TiFeBe4 in P-6m2 by r2SCAN meta-GGA -> magnetic moment per atom 0.00 Bohr magnetons per atom
cubic Ba₂EuMoO₆ in Fm3̄m, No. 225 by r2SCAN meta-GGA -> density 6.65 g/cm3, decomposition energy (negative if stable) 7 meV atom⁻¹, cohesive energy 5.81 eV/atom